Computed values

We ran r2SCAN meta-GGA on NbAuBi (I4/mmm) and found that its elastic stiffness constant C11 is 121 GPa, its elastic stiffness constant C12 is 106 GPa, its elastic stiffness constant C13 is 56.2 GPa, its elastic stiffness constant C33 is 112 GPa, its elastic stiffness constant C44 is 28.1 GPa and its elastic stiffness constant C66 is 68.7 GPa.